{"compound": "amorphous Hf2Si2O5N2", "system": "interstitial Ag, mean over sites", "method": "HSE", "remark": "this method missed its lab check in oxides; a learned potential made the glass; only 2 of 6 sites gave a value", "vertical charge transition level below the CBM, charge +2 to +3 [eV]": 5.32, "vertical charge transition level above the VBM, charge +2 to +1 [eV]": 1.75, "vertical charge transition level below the CBM, charge +2 to +1 [eV]": 2.47}